First-principles data

LiCa2Al3 (space group R-3m) by r²SCAN -> r2SCAN resistivity of a square wire of width 8 nm at 300 K 27.3 μΩ·cm
Ba3SeS2 (space group Immm) by r2SCAN+SOC -> valence-band split-off energy 0.26 eV, VB spin splitting 0.00 meV, spin-splitting parameter α of the valence band 0.00 eV Å, magnitude of the conduction-band spin splitting 0.00 meV, SOC-induced spin-splitting parameter α (conduction band) 0.00 eV Å
TaW5Nb2 (space group I4/mmm) by HSE -> theoretical energy band gap 0.0 eV
ZnSiAsP (space group Cc) by r²SCAN -> main component Vzz of the EFG tensor at As -14.3 ×10²¹ V/m², As quadrupolar asymmetry parameter ηQ 0.77, magnitude of CQ(As) 108 MHz, max. NQR freq. (As) 59.0 MHz, main component Vzz of the EFG tensor at P -5.33 ×10²¹ V/m², P quadrupolar asymmetry parameter ηQ 0.92
monoclinic lanthanum vanadate (011) covered by tetragonal zinc cyanamide (110) by r2SCAN+rVV10 -> interfacial work of separation 0.57 J/m², closest atomic contact across the interface 1.98 Å, interface dipole Δ 0.31 eV
Sr2Co2O5 (space group Cm) by r2SCAN+U -> mean Bader effective charge QB of Sr 1.62 e, mean Bader effective charge QB of Co 1.57 e, mean Bader effective charge QB of O -1.28 e
NaTl2In3I6 (space group C2/m) by r2SCAN+rVV10 -> mean Bader basin volume V_Bader of Na 10.4 Å^3, mean Bader basin volume V_Bader of Tl 32.0 Å^3, mean Bader basin volume V_Bader of In 30.4 Å^3, mean Bader basin volume V_Bader of I 48.4 Å^3
kotoite-type Co3(BO3)2 by HSE -> high-frequency relative permittivity 3.52, RI 1.88, Δn 0.057, R (below Eg) 0.093, electronic polarizability 11.4 Å³ per formula unit; vs experiment: refractive index = 1.84 (at 589 nm, least principal value)
VCoGe (space group I4mm) by r²SCAN -> ΔHf -0.1 eV atom⁻¹
La2Zr3Si4 (space group P21/c) by r²SCAN -> electron occupation of the 5d subshell per lanthanum atom 2.4, mean energy of the filled lanthanum 5d states measured from the Fermi level -2.12 eV, electron occupation of the 4f subshell per lanthanum atom 0.2, mean energy of the filled lanthanum 4f states measured from the Fermi level -1.53 eV, electron occupation of the 4d subshell per zirconium atom 3.1, mean energy of the filled zirconium 4d states measured from the Fermi level -1.64 eV
Zn5TeS4 (space group R3m), (11-23) face by r2SCAN+rVV10 -> surface energy σ 0.6 J/m²
NbAgZn (space group Cmme) by r²SCAN -> magnetization M 0.0 μB/atom
PbC12N4H10Cl2 (space group P-1), conduction electrons by r2SCAN+SOC -> Seebeck coefficient at 900 K and a carrier concentration of 1e+18 cm⁻³ -718 μV K⁻¹, Seebeck coefficient at 900 K and a carrier concentration of 1e+19 cm⁻³ -519 μV K⁻¹, Seebeck coefficient at 900 K and a carrier concentration of 1e+20 cm⁻³ -320 μV K⁻¹, Seebeck coefficient at 900 K and a carrier concentration of 1e+21 cm⁻³ -114 μV K⁻¹
Ag3SbSe2S2 (space group C2) by r2SCAN+SOC (remark: The undoped crystal's own electrons and holes change the coefficient by 10 μV/K or more up to 10¹⁸ per cm³ at 600 K and up to 10¹⁹ at 900 K, and the second set's often at heavier doping and lower temperature too. Those values, of which some even have their sign reversed, hang on the gap, and on giving electrons and holes the same relaxation time. r2SCAN usually makes a gap too narrow. HSE06 gives these bands a gap of 1.07 eV) -> Seebeck coefficient along the maximum-conductivity direction at zero doping and T = 300 K -158 μV K⁻¹, Seebeck coefficient along the maximum-conductivity direction at zero doping and T = 600 K -179 μV K⁻¹, Seebeck coefficient along the maximum-conductivity direction at zero doping and T = 900 K -160 μV K⁻¹, intrinsic thermopower along the second most conductive direction at 300 K -546 μV K⁻¹, intrinsic thermopower along the second most conductive direction at 600 K -251 μV K⁻¹, intrinsic thermopower along the second most conductive direction at 900 K -167 μV K⁻¹
Zr6O11 (space group Pmm2) by r²SCAN -> mean Bader basin volume V_Bader of Zr 11.4 Å^3, mean Bader basin volume V_Bader of O 12.1 Å^3
Sr2RhO4 (space group I4/mmm) by r²SCAN -> T_ord (mean field) 640 K, Weiss constant θ 640 K, energy span of the magnon dispersion 709 meV